Simulation summary

spinel magnesium orthogermanate by r2SCAN → lattice constant a 8.248 Å, density 4.386 g/cm³, mean distance to the nearest neighbour 1.863 Å; vs experimental value: a = 8.23 Å (spinel), density = 4.389 g/cm³ (spinel, single crystal, 298 K)
ordered Hg0.4Zn0.6S0.4Te0.6 (Imm2) by r2SCAN → lattice constant a 4.227 Å, lattice constant b 4.265 Å, lattice constant c 30.22 Å, density 6.366 g/cm³, mean distance to the nearest neighbour 2.556 Å
D022 TaAl3 (I4/mmm) by SCAN → lattice constant a 3.823 Å, lattice constant c 8.470 Å; vs experimental value: a = 5.433 Å (D0_22, enlarged cell, a is sqrt2 times conventional)
delafossite CuGaO2 (R-3m) by PBEsol → lattice constant a 2.971 Å, lattice constant c 17.110 Å; vs experimental value: a = 2.977, c = 17.171 Å (delafossite)
TiPtS2Se2 (P-3m1), -1.5% biaxial strain in the (11-20) plane by r2SCAN+rVV10 → lattice constant a 3.538 Å, lattice constant c 11.15 Å, density 6.324 g/cm³, mean distance to the nearest neighbour 2.459 Å, shortest distance from Pt to its first shell of neighbours 2.476 Å, longest distance from Pt to its first shell of neighbours 2.483 Å